* Rb2SnMg2Te4 (C2/m): HSE cell volume V (18 atoms) 659.8 Å³, volume per atom 36.66 Å³
* MgAg2Zn (Fm-3m): PET-OMAD-S (machine-learned potential) unit cell volume 259.1 Å³, number of formula units Z 4
* ScPdCuAu (P4/nmm): r²SCAN cell volume 128.4 Å³, number of formula units Z 2, volume per atom 16.05 Å³
* Ir3Se3BrCl2 (P-1): r2SCAN+rVV10 unit cell volume 387.7 Å³, number of atoms in the cell 18
* HfPdAs (P-62m): SevenNet-0 (machine-learned potential) conventional cell volume (9 atoms) 155.8 Å³
* LiLa3SiS7 (P6_3): HSE unit cell volume (Z = 2) 535.7 Å³
* potassium tetrafluorocuprate(II) (K2CuF4) (I4/mmm): r²SCAN cell volume V 213.5 Å³, number of atoms in the cell 14
* Pt2GeSi (P2_1/m): GGA-PBEsol unit cell volume 124.0 Å³, number of formula units Z 2
* HfAlCN (P3m1): GGA-PBEsol conventional cell volume 44.07 Å³, number of atoms in the cell 4
* V7B6S6 (R-3): GGA-PBE cell volume V (hexagonal axes) 675.4 Å³, number of formula units Z 3, volume per atom 11.85 Å³
* MnAsSe4 (C2/m): r2SCAN+rVV10 cell volume V (Z = 2) 266.8 Å³
* Sr2RhPdN (P4/mmm): r²SCAN cell volume (Z = 1) 108.0 Å³, volume per atom 21.59 Å³